r2SCAN+rVV10 gives calcium-ferrite-type CaGa2O4 a unit cell volume of 285.0 Å³ and a number of atoms in the cell of 28.